Computed values

barium disulfide (BaS2) [No. 15], element: Ba / r2SCAN, harmonic / edge wavenumber ratio ν$_{high}$/ν$_{low}$ for the first gap in the r2SCAN lattice vibration spectrum (1 in the absence of a gap): 2.18 / phonon zero-point energy computed with the r2SCAN functional: 30.4 meV atom⁻¹ / phonon entropy at 298 K calculated with r2SCAN: 111.3 J/(mol K) / average vibrational frequency of Ba (r2SCAN): 86 1/cm / ⟨F⟩_Ba (r²SCAN): 72 N/m / RMS displacement of Ba along one axis at 0 K (r2SCAN): 0.042 angstrom
Ti$_2$NbRh$_3$ [No. 123], (110) surface, 4.1 Å slab / PBEsol+DMFT / Sommerfeld constant: 23.130 mJ/(mol K²)